Computed values

MgIn4Bi2 intermetallic (Cmmm, #65) | r2SCAN+rVV10 | stiffness coefficient c11 57.0 GPa | stiffness coefficient c12 30.4 GPa | stiffness coefficient c13 29.1 GPa | stiffness coefficient c22 55.5 GPa | stiffness coefficient c23 28.4 GPa | stiffness coefficient c33 51.3 GPa